At the HSE06+D3 level, Al2SiSe [I-42d] shows a total magnetization of 0.00 μB per formula unit.

According to r2SCAN, SrCa2SiO5 [I4/mcm] has a net magnetic moment of 0.00 μB/formula unit.

At the r²SCAN+U level, beta-Cu2V2O7 [C2/c] shows a magnetic moment of 0.00 μB per formula unit.

At the r2SCAN level, Li6InN3 [Cc] shows a magnetic moment per formula unit of 0.00 μB.